With r2SCAN, we obtain for ZnTa2O6 (space group P42/mnm) a highest polar longitudinal frequency of 881 cm-1. With r2SCAN+U+rVV10 and HSE06, we obtain for C3H3LiMnO6 (space group #198) a highest polar longitudinal frequency of 2920 cm-1.